First-principles data

Task: estimate the DFT-HSE06 result for Ba4S3Te in Pmmm.
Answer: unit cell volume 285.2 Å³, number of formula units Z 1 and volume per atom 35.65 Å³

Task: estimate the EAM (force field) result for Co2Ag3 in R-3m.
Answer: unit cell volume (hexagonal axes) 222.4 Å³ and number of formula units Z 3

Task: estimate the MACE-MPA-0+D3(BJ) (machine-learned potential) result for LaLuSe3 in P21/m (remark: doubtful: it relaxed to a cell whose proportions differ from the given one's by over 8%).
Answer: unit cell volume (Z = 2) 275.8 Å³

Task: estimate the DFT-r2SCAN result for La2AlO4 in P21/c.
Answer: unit cell volume 925.1 Å³ and number of formula units Z 8

Q: What does DFT-PBEsol give for HfMoSi in Pnma?
A: The unit cell volume (Z = 4) is 194.7 Å³.

Q: What does DFT-r2SCAN give for Ti2FeIr in Fm-3m?
A: The unit cell volume is 227.7 Å³, the number of formula units Z is 4 and the volume per atom is 14.23 Å³.

Q: What does DFT-PBEsol give for W2Mo in Cmcm?
A: The unit cell volume (Z = 4) is 186.8 Å³.

Task: estimate the r2SCAN+rVV10 result for Pb6Y2HfSn2Te13 in P-1.
Answer: unit cell volume (24 atoms) 828.2 Å³

Q: What does AM05 give for HfTi2GeO8 in Pmmm?
A: The unit cell volume (Z = 1) is 128.6 Å³.

Q: What does DFT-r2SCAN give for YScMg6 in P4/mmm?
A: The unit cell volume is 193.0 Å³ and the number of atoms in the cell is 8.

Task: estimate the PET-MAD-S 1.6 (machine-learned potential) result for HfZr2VN4 in P-6m2.
Answer: unit cell volume 87.97 Å³ and number of atoms in the cell 8

Task: estimate the r2SCAN+rVV10 result for SbAsTe3 in C2/m.
Answer: unit cell volume 629.0 Å³, number of atoms in the cell 20 and volume per atom 31.45 Å³